DFT results

When SrMg₂As₂O₈ (space group R3̄) is calculated with HSE06, the unit cell volume (hexagonal axes, 39 atoms) is 483.9 Å³ and the volume per atom is 12.41 Å³.
We ran r²SCAN on Lu₃YOs₂ (space group P4/mmm) and found that its unit cell volume (Z = 1) is 136.9 Å³.